First-principles data

r²SCAN predicts that Y2Co2Si2C [C2/m] has a G of 83.7 GPa, an elastic modulus of 206 GPa, a ν of 0.23, a crystal density of 5.65 g/cm3, a B of 126 GPa and an A^U of 0.47.

r²SCAN gives Ba$_3$In(BO$_3$)$_3$ [R$\bar{3}$, No. 148] a G of 41.0 GPa, an elastic modulus of 106 GPa, a ν of 0.30, a crystal density of 5.27 g/cm3, a B of 85.3 GPa and an A^U of 0.41.